CuCdMnSe6 in Pc by DFT-r2SCAN => maximum local magnetic moment 3.83 Bohr magnetons, μ_0M_s 0.00 T, ferromagnetic stabilization energy relative to the lowest competing magnetic order -4 meV per magnetic atom
CdTe in Cmc21 by DFT-PBEsol => bulk modulus B0 41 GPa; vs observed: CdTe (zincblende, F-43m): bulk modulus = 42.4 GPa
CaF2-type CoSi2, uniaxial strain ∥ [001]: -0.75% by DFT-r2SCAN => bulk resistivity × MFP, basal plane 9.262 10⁻¹⁶ Ω m², c-axis resistivity–mean free path product 9.448 10⁻¹⁶ Ω m², E(ε) − E(0) 0.305 meV per atom, uniaxial stress (tension positive) -1.099 GPa
LiF3 in R-3m by DFT-PBE => net spin moment 0.0 Bohr magnetons per atom
In2Al4NSb5 in P3m1, under 1.5 GPa pressure by DFT-PBEsol => lattice parameter a 4.220 Å, unit cell dimension c 20.90 Å, density 4.948 g cm⁻³, avg. NN distance rNN 2.497 Å, distance from aluminum to the closest atom in its first coordination shell 1.846 Å, longest Al bond length in the first coordination shell 2.653 Å
defect chalcopyrite CdAl2S4 by DFT-r2SCAN => density 3.07 g cm⁻³, energy relative to the most stable decomposition products -42 meV per atom, cohesive energy of the solid 4.03 eV atom⁻¹; vs observed: density = 3.06 g/cm³ (thiogallate)
RbLaS2 in R-3m, +2% (0001) biaxial strain, out-of-plane dimension fixed by DFT-PBE => avg. NN distance rNN 3.079 Å, distance from lanthanum to the closest atom in its first coordination shell 2.949 Å, longest La bond length in the first coordination shell 2.949 Å
MoCoSi in Pnma by DFT-r2SCAN => density 8.13 g cm⁻³, cohesive energy of the solid 5.41 eV atom⁻¹, total DOS at the Fermi energy 0.52 per eV per atom
Mg2NiH6 in I4/mmm by DFT-r2SCAN => density 2.91 g cm⁻³, energy relative to the most stable decomposition products 69 meV per atom, cohesive energy of the solid 2.62 eV atom⁻¹, total DOS at the Fermi energy 0.06 per eV per atom
2H-MoSSe in P63mc, +2% biaxial strain in the (0001) plane by PET-MAD-S 1.6+D3(BJ) (machine-learned potential) => volume 20 Å^3/atom
Li5GeN3 in Imm2 by r2SCAN+rVV10 => calculated Eg 2.3 eV
Mg3B16 in Pm by DFT-r2SCAN => net spin moment 0.0 Bohr magnetons per atom
Ra4Ba4PbGe3 in Pm by r2SCAN+rVV10 => bulk modulus B0 24 GPa
MgTi2Ir2Sn2 in I-42d by DFT-r2SCAN => density 9.95 g cm⁻³, energy relative to the most stable decomposition products -31 meV per atom, cohesive energy of the solid 5.24 eV atom⁻¹
La8Mg3NiMn4O24 in R-3 by r2SCAN+rVV10 => density 6.67 g cm⁻³, energy relative to the most stable decomposition products 0 meV per atom, cohesive energy of the solid 6.34 eV atom⁻¹
matlockite-type CaFCl, +3% equibiaxial strain in (001) by DFT-PBEsol => E(ε) − E(0) 6.635 meV per atom, average in-plane normal stress (+ tensile, − compressive) 2.200 GPa